Calculated properties

When BiO8Sr3V (space group R3m, no. 160) is calculated with TM, the conventional cell volume (hexagonal axes, 39 atoms) is 603.1 Å³.

When Cu2Ni3Sn2 (space group R-3m, no. 166) is calculated with MACE-MPA-0 (machine-learned potential), the conventional cell volume (hexagonal axes, 21 atoms) is 302.9 Å³.

We ran r²SCAN on Nb3Cr2Mn7 (space group R-3m) and found that its conventional cell volume (hexagonal axes, Z = 3) is 526.3 Å³.

We ran r²SCAN on Al2SiO2N2 (space group R3m) and found that its conventional cell volume (hexagonal axes) is 367.9 Å³ and its number of atoms in the cell is 42.

We ran r²SCAN on LaTa3O9 (space group P-3m1) and found that its conventional cell volume is 183.3 Å³, its number of formula units Z is 1 and its volume per atom is 14.10 Å³.

When Ga4Pd2Y5 (space group Pbam, no. 55) is calculated with r²SCAN, the conventional cell volume is 484.2 Å³ and the number of atoms in the cell is 22.

We ran PET-OMat-S (machine-learned potential) on Al3As4In (space group P-43m, no. 215) and found that its conventional cell volume (8 atoms) is 199.2 Å³ and its volume per atom is 24.90 Å³.

We ran r²SCAN on Ge3Sn (space group Cmcm, no. 63) and found that its conventional cell volume is 412.3 Å³ and its number of formula units Z is 4.

When Mg4O8SiTi (space group F-43m, no. 216) is calculated with SCAN, the conventional cell volume (56 atoms) is 553.1 Å³.

When CsF3K2 (space group P-3m1, no. 164) is calculated with r²SCAN, the conventional cell volume (Z = 1) is 128.2 Å³.

When PdRuSc2 (space group P4/mmm, no. 123) is calculated with optB88-vdW, the conventional cell volume (4 atoms) is 68.26 Å³ and the volume per atom is 17.07 Å³.

When Cs2Pb2Se3 (space group P213) is calculated with r2SCAN+rVV10, the conventional cell volume (Z = 4) is 1020 Å³ and the volume per atom is 36.42 Å³.